DFT results

normal spinel Mg2O4Sn, temperature: 300 by Boltzmann equation in r²SCAN → isotropic average of the lattice thermal conductivity at 300 K at the r2SCAN level 27.7 W m⁻¹ K⁻¹, lattice thermal conductivity along the least conductive direction at 300 K (BTE, r2SCAN) 27.66 W m⁻¹ K⁻¹, max-to-min anisotropy ratio of the phonon thermal conductivity at 300 K from r²SCAN BTE calculations 1.00, average phonon linewidth-to-frequency ratio at 300 K from the Boltzmann transport equation with r2SCAN 1.16 %, r2SCAN BTE coherent share of κ_lat at 300 K 4.03 %